Simulation summary

* Li4FeSb2 (space group P4122): r2SCANh band gap by r2SCANh 1.01 eV, excess of the least direct gap over the band gap by r2SCANh 0.06 eV
* NaMnTiBr6 (space group P312): r2SCANh band gap by r2SCANh 1.91 eV, excess of the least direct gap over the band gap by r2SCANh 0.00 eV
* RbFeSe2 (space group I-42d): r2SCANh band gap by r2SCANh 1.81 eV, excess of the least direct gap over the band gap by r2SCANh 0.23 eV
* CsFeGeO4 (space group P63): r2SCANh band gap by r2SCANh 4.09 eV, excess of the least direct gap over the band gap by r2SCANh 0.11 eV